Computed values

According to r2SCAN + spin-orbit coupling, hole carriers in ordered CuGa0.5Al0.5S2 [I-42m] has a S (300 K, doping 1e+18 cm⁻³) of 565 μV K⁻¹, a S (300 K, doping 1e+19 cm⁻³) of 369 μV K⁻¹, a S (300 K, doping 1e+20 cm⁻³) of 189 μV K⁻¹ and a S (300 K, doping 1e+21 cm⁻³) of 72 μV K⁻¹.
At the HSE06 + spin-orbit coupling level, hole carriers in chalcopyrite In0.5Ga0.5P [I-42d] shows a S (300 K, doping 1e+18 cm⁻³) of 502 μV K⁻¹, a S (300 K, doping 1e+19 cm⁻³) of 308 μV K⁻¹, a S (300 K, doping 1e+20 cm⁻³) of 145 μV K⁻¹ and a S (300 K, doping 1e+21 cm⁻³) of 45 μV K⁻¹.
At the r2SCAN + spin-orbit coupling level, electron carriers in TaBaF7 [P21/m] (remark: The electrons are so heavy that they may hop rather than move in bands, which the calculation assumes) shows a S (300 K, doping 1e+18 cm⁻³) of -780 μV K⁻¹, a S (300 K, doping 1e+19 cm⁻³) of -581 μV K⁻¹, a S (300 K, doping 1e+20 cm⁻³) of -383 μV K⁻¹ and a S (300 K, doping 1e+21 cm⁻³) of -183 μV K⁻¹.
At the r2SCAN + spin-orbit coupling level, electrons in Sr3ScRhO6 [R-3c] (remark: The electrons are so heavy that they may hop rather than move in bands, which the calculation assumes) shows a S (300 K, doping 1e+18 cm⁻³) of -781 μV K⁻¹, a S (300 K, doping 1e+19 cm⁻³) of -583 μV K⁻¹, a S (300 K, doping 1e+20 cm⁻³) of -385 μV K⁻¹ and a S (300 K, doping 1e+21 cm⁻³) of -194 μV K⁻¹.
At the r2SCAN + spin-orbit coupling level, hole carriers in Ba3P4 [Fdd2] (remark: The undoped crystal's own electrons and holes change the coefficient by 10 μV/K or more up to 10¹⁸ per cm³ at 600 K and up to 10¹⁹ at 900 K, and the second set's often at heavier doping and lower temperature too. Those values, of which some even have their sign reversed, hang on the gap, and on giving electrons and holes the same relaxation time. r2SCAN usually makes a gap too narrow. HSE06 gives these bands a gap of 1.09 eV) shows a S (300 K, doping 1e+18 cm⁻³) of 480 μV K⁻¹, a S (300 K, doping 1e+19 cm⁻³) of 285 μV K⁻¹, a S (300 K, doping 1e+20 cm⁻³) of 119 μV K⁻¹ and a S (300 K, doping 1e+21 cm⁻³) of 68 μV K⁻¹.
At the r2SCAN + spin-orbit coupling level, electron carriers in β-SiB3 shows a S (300 K, doping 1e+18 cm⁻³) of -514 μV K⁻¹, a S (300 K, doping 1e+19 cm⁻³) of -319 μV K⁻¹, a S (300 K, doping 1e+20 cm⁻³) of -146 μV K⁻¹ and a S (300 K, doping 1e+21 cm⁻³) of -35 μV K⁻¹.
At the r2SCAN + spin-orbit coupling level, hole carriers in Ag2BaSiSe4 [I-42m] (remark: The undoped crystal's own electrons and holes change the coefficient by 10 μV/K or more up to 10¹⁸ per cm³ at 900 K, and the second set's often at heavier doping and lower temperature too. Those values hang on the gap, and on giving electrons and holes the same relaxation time. r2SCAN usually makes a gap too narrow. HSE06 gives these bands a gap of 1.21 eV) shows a S (300 K, doping 1e+18 cm⁻³) of 389 μV K⁻¹, a S (300 K, doping 1e+19 cm⁻³) of 199 μV K⁻¹ and a S (300 K, doping 1e+20 cm⁻³) of 62 μV K⁻¹.
At the r2SCAN + spin-orbit coupling level, electron carriers in Ge3As2Te6 [R3m] (remark: The undoped crystal's own electrons and holes change the coefficient by 10 μV/K or more up to 10²⁰ per cm³ at 300 K, up to 10²⁰ at 600 K and up to 10²¹ at 900 K, and the second set's often at heavier doping and lower temperature too. Those values, of which some even have their sign reversed, hang on the overlap, and on giving electrons and holes the same relaxation time. r2SCAN can close a real gap. HSE06 gives these bands no gap) shows a S (300 K, doping 1e+18 cm⁻³) of 48 μV K⁻¹, a S (300 K, doping 1e+19 cm⁻³) of 48 μV K⁻¹ and a S (300 K, doping 1e+20 cm⁻³) of 19 μV K⁻¹.
At the r2SCAN + spin-orbit coupling level, electron carriers in ZnSiSb2 [I-42d] (remark: The undoped crystal's own electrons and holes change the coefficient by 10 μV/K or more up to 10¹⁹ per cm³ at 900 K, and the second set's often at heavier doping and lower temperature too. Those values hang on the gap, and on giving electrons and holes the same relaxation time. r2SCAN usually makes a gap too narrow. HSE06 gives these bands a gap of 1.02 eV) shows a S (300 K, doping 1e+18 cm⁻³) of -478 μV K⁻¹, a S (300 K, doping 1e+19 cm⁻³) of -292 μV K⁻¹, a S (300 K, doping 1e+20 cm⁻³) of -145 μV K⁻¹ and a S (300 K, doping 1e+21 cm⁻³) of -48 μV K⁻¹.
At the HSE06 + spin-orbit coupling level, electron carriers in zircon-type CrCaO4 shows a S (300 K, doping 1e+18 cm⁻³) of -529 μV K⁻¹, a S (300 K, doping 1e+19 cm⁻³) of -333 μV K⁻¹, a S (300 K, doping 1e+20 cm⁻³) of -152 μV K⁻¹ and a S (300 K, doping 1e+21 cm⁻³) of -42 μV K⁻¹.
According to r2SCAN + spin-orbit coupling, holes in TlAlCl4 [Pnma] has a S (300 K, doping 1e+18 cm⁻³) of 658 μV K⁻¹, a S (300 K, doping 1e+19 cm⁻³) of 460 μV K⁻¹, a S (300 K, doping 1e+20 cm⁻³) of 264 μV K⁻¹ and a S (300 K, doping 1e+21 cm⁻³) of 90 μV K⁻¹.
According to r2SCAN + spin-orbit coupling, electrons in Zn4B6O12Se [I-43m] has a S (300 K, doping 1e+18 cm⁻³) of -398 μV K⁻¹, a S (300 K, doping 1e+19 cm⁻³) of -208 μV K⁻¹ and a S (300 K, doping 1e+20 cm⁻³) of -66 μV K⁻¹.
According to r2SCAN + spin-orbit coupling, holes in BaSrZnAs2 [Cmc21] (remark: The undoped crystal's own electrons and holes change the coefficient by 10 μV/K or more up to 10¹⁸ per cm³ at 900 K, and the second set's often at heavier doping and lower temperature too. Those values hang on the gap, and on giving electrons and holes the same relaxation time. r2SCAN usually makes a gap too narrow. HSE06 gives these bands a gap of 1.08 eV) has a S (300 K, doping 1e+18 cm⁻³) of 398 μV K⁻¹, a S (300 K, doping 1e+19 cm⁻³) of 215 μV K⁻¹, a S (300 K, doping 1e+20 cm⁻³) of 96 μV K⁻¹ and a S (300 K, doping 1e+21 cm⁻³) of 37 μV K⁻¹.
According to r2SCAN + spin-orbit coupling, electron carriers in TeSe2 [C2] (remark: The undoped crystal's own electrons and holes change the coefficient by 10 μV/K or more up to 10¹⁹ per cm³ at 900 K, and the second set's often at heavier doping and lower temperature too. Those values hang on the gap, and on giving electrons and holes the same relaxation time. r2SCAN usually makes a gap too narrow. HSE06 gives these bands a gap of 1.05 eV) has a S (300 K, doping 1e+18 cm⁻³) of -332 μV K⁻¹, a S (300 K, doping 1e+19 cm⁻³) of -153 μV K⁻¹, a S (300 K, doping 1e+20 cm⁻³) of -70 μV K⁻¹ and a S (300 K, doping 1e+21 cm⁻³) of -60 μV K⁻¹.
At the HSE06 + spin-orbit coupling level, hole carriers in hexagonal CuS shows a S (300 K, doping 1e+18 cm⁻³) of 4 μV K⁻¹, a S (300 K, doping 1e+19 cm⁻³) of 4 μV K⁻¹ and a S (300 K, doping 1e+20 cm⁻³) of 4 μV K⁻¹.
According to HSE06 + spin-orbit coupling, electron carriers in Sc4Au3LaO12 [Im-3] has a S (300 K, doping 1e+18 cm⁻³) of -636 μV K⁻¹, a S (300 K, doping 1e+19 cm⁻³) of -438 μV K⁻¹, a S (300 K, doping 1e+20 cm⁻³) of -247 μV K⁻¹ and a S (300 K, doping 1e+21 cm⁻³) of -93 μV K⁻¹.
According to HSE06 + spin-orbit coupling, hole carriers in C6H12Cl2GeSe2 [Cmc21] has a S (300 K, doping 1e+18 cm⁻³) of 668 μV K⁻¹, a S (300 K, doping 1e+19 cm⁻³) of 469 μV K⁻¹, a S (300 K, doping 1e+20 cm⁻³) of 271 μV K⁻¹ and a S (300 K, doping 1e+21 cm⁻³) of 71 μV K⁻¹.
According to r2SCAN + spin-orbit coupling, electron carriers in WH [P63/mmc] (remark: The undoped crystal's own electrons and holes change the coefficient by 10 μV/K or more up to 10²¹ per cm³ at 300 K, up to 10²¹ at 600 K and up to 10²¹ at 900 K, and the second set's often at heavier doping and lower temperature too. Those values, of which some even have their sign reversed, hang on the overlap, and on giving electrons and holes the same relaxation time. r2SCAN can close a real gap) has a S (300 K, doping 1e+18 cm⁻³) of 0 μV K⁻¹, a S (300 K, doping 1e+19 cm⁻³) of 0 μV K⁻¹, a S (300 K, doping 1e+20 cm⁻³) of 0 μV K⁻¹ and a S (300 K, doping 1e+21 cm⁻³) of -2 μV K⁻¹.
According to hybrid DFT (HSE06), hole carriers in CuDyOSe [P4/nmm] has a S (300 K, doping 1e+18 cm⁻³) of 588 μV K⁻¹, a S (300 K, doping 1e+19 cm⁻³) of 391 μV K⁻¹, a S (300 K, doping 1e+20 cm⁻³) of 201 μV K⁻¹ and a S (300 K, doping 1e+21 cm⁻³) of 61 μV K⁻¹.
According to r2SCAN + spin-orbit coupling, holes in Sr3Lu2O6 [I4/mmm] has a S (300 K, doping 1e+18 cm⁻³) of 678 μV K⁻¹, a S (300 K, doping 1e+19 cm⁻³) of 480 μV K⁻¹, a S (300 K, doping 1e+20 cm⁻³) of 283 μV K⁻¹ and a S (300 K, doping 1e+21 cm⁻³) of 105 μV K⁻¹.
According to r2SCAN + spin-orbit coupling, hole carriers in SnSr2Te2S2 [P21/m] (remark: The undoped crystal's own electrons and holes change the coefficient by 10 μV/K or more up to 10¹⁸ per cm³ at 600 K and up to 10¹⁹ at 900 K, and the second set's often at heavier doping and lower temperature too. Those values, of which some even have their sign reversed, hang on the gap, and on giving electrons and holes the same relaxation time. r2SCAN usually makes a gap too narrow. HSE06 gives these bands a gap of 0.87 eV) has a S (300 K, doping 1e+18 cm⁻³) of 410 μV K⁻¹, a S (300 K, doping 1e+19 cm⁻³) of 221 μV K⁻¹, a S (300 K, doping 1e+20 cm⁻³) of 81 μV K⁻¹ and a S (300 K, doping 1e+21 cm⁻³) of 16 μV K⁻¹.
At the r2SCAN + spin-orbit coupling level, electron carriers in Ag2BaSiSeS3 [P1] shows a S (300 K, doping 1e+18 cm⁻³) of -332 μV K⁻¹, a S (300 K, doping 1e+19 cm⁻³) of -151 μV K⁻¹ and a S (300 K, doping 1e+20 cm⁻³) of -46 μV K⁻¹.
According to HSE06 + spin-orbit coupling, electrons in Sb3O4F [P21/c] has a S (300 K, doping 1e+18 cm⁻³) of -591 μV K⁻¹, a S (300 K, doping 1e+19 cm⁻³) of -393 μV K⁻¹, a S (300 K, doping 1e+20 cm⁻³) of -197 μV K⁻¹ and a S (300 K, doping 1e+21 cm⁻³) of -52 μV K⁻¹.
According to HSE06 + spin-orbit coupling, hole carriers in InF3 [R-3c] has a S (300 K, doping 1e+18 cm⁻³) of 750 μV K⁻¹, a S (300 K, doping 1e+19 cm⁻³) of 551 μV K⁻¹ and a S (300 K, doping 1e+20 cm⁻³) of 353 μV K⁻¹.